Simulation summary

At the r2SCAN+SOC level, hole-type charge carriers in triclinic GaS₂ in P1̄, #2 (remark: The undoped crystal's own electrons and holes change the coefficient by 10 μV/K or more up to 10¹⁸ per cm³ at 900 K, and the second set's often at heavier doping and lower temperature too. Those values hang on the gap, and on giving electrons and holes the same relaxation time. r2SCAN usually makes a gap too narrow. HSE06 gives these bands a gap of 2.16 eV) shows a maximum PF/τ at 300 K of 15 ×10¹⁰ W/(m K² s), a maximum PF/τ at 600 K of 24 ×10¹⁰ W/(m K² s) and a maximum PF/τ at 900 K of 27 ×10¹⁰ W/(m K² s).
According to r2SCAN+rVV10, triclinic C₄H₁₀O in P1, #1 has an electron m* at 19° relative to the a–b plane normal of 1.4 m_0, an effective mass of electrons (21° from the normal to the a–c plane) of 2.7 m_0 and a me* at 18° from a of 4.7 m_0.
At the r2SCAN with HSE06 band edges level, S vacancy in Rb2Ag4S3 in C2/m (site 4i at 0.03 0 0.77, in the growth that favours it most) (remark: further charges may be stable) shows a ΔHf (EF = E_VBM + Eg/2) of 1.57 eV.
At the DFT (r2SCAN) level, Ba2Pt3AuGe4 in P-4m2 shows a spectral reflectance R(λ) at 450 nm of 48 %, a spectral reflectance R(λ) at 550 nm of 57 %, a spectral reflectance R(λ) at 633 nm of 62 % and a spectral reflectance R(λ) at 650 nm of 61 %.
At the DFT (r2SCAN) level, orthorhombic Pd₅AuP₂ in Immm, #71 shows an electronic density of states at the Fermi level N(EF) of 0.39 per eV per atom.
At the r2SCAN with HSE06 band edges level, Ba on Rb's site in RbNaZn2P2 in P-3m1 (in the growth that favours it most) (remark: further charges may be stable) shows a defect formation energy of the +1 charge state for EF at the valence band edge of -0.29 eV and a defect formation energy of the 0 charge state for EF at the valence band edge of 1.04 eV.
At the r2SCAN+rVV10 level, WTe₂/WSi₂N₄ bilayer shows an adhesion energy of 19.20 meV/Å^2, an interlayer distance of 3.61 angstrom and an interfacial dipole step ΔV of 0.143 eV.
According to r2SCAN+U, monoclinic MnPaNpO₆ in P2₁/c, #14 has a magnetic moment per atom of 0.00 Bohr magnetons per atom.
According to hybrid DFT (HSE06), monoclinic Na₂Li₂NiTeO₆ in C2, #5 has a calculated band gap of 4.22 eV.
According to DFT (r2SCAN), B2 HfPt has an absolute Raman scattering efficiency of the strongest line of 0 ×10⁻⁹ per cm per sr and a total Raman scattering efficiency of 0 ×10⁻⁹ per cm per sr.
According to r2SCAN+rVV10, trigonal Co₃TiS₅ in P3̄m1, #164 has a mass per unit volume of 4.87 g/cc, a ΔE vs. competing phases of 40 meV/atom, an atomization energy per atom of 4.74 eV/atom and a Fermi-level density of states of 0.30 per eV per atom.
At the r2SCAN with hybrid band edges level, amorphous Nb0.9Si0.1O2.45 on monolayer MoS2 (remark: a learned potential made the glass; this method failed its lab check) shows a conduction-band offset ΔEc (barrier for electrons) of 0.365 eV and a valence-band offset ΔEv (barrier for holes) of 2.767 eV.
According to DFT (r2SCAN), Pb substituting for In (site 3 of 5) in In5P2Sb3 in Cm (1 in 15) has a substitution energy of 1.06 eV.
At the DFT (r2SCAN) level, a (100)-oriented cubic PdSbAs surface in P2₁3, #198 shows an energy of hydrogen adsorption with the regularized-restored SCAN (r²SCAN) functional of 0.063 eV, a r²SCAN adsorption energy of CO of -0.44 eV and a r2SCAN adsorption energy of H relative to that of CO of 0.50 eV.
At the r2SCAN+U+rVV10 level, CoFe2Br8 in C2/m shows an avg. Bader vol. (Co) of 11.6 Å³, an avg. Bader vol. (Fe) of 12.3 Å³ and an avg. Bader vol. (Br) of 36.1 Å³.
At the DFT (r2SCAN) level, AlGeP in P3m1 shows a one-dimensional rms displacement of Al atoms at 298 K of 0.085 angstrom, a one-dimensional rms displacement of Ge atoms at 298 K of 0.082 angstrom and a one-dimensional rms displacement of P atoms at 298 K of 0.080 angstrom.